Computed values

MgZnGeO₄ (Imma)
functional: AK13
computed energy gap: 3.56 eV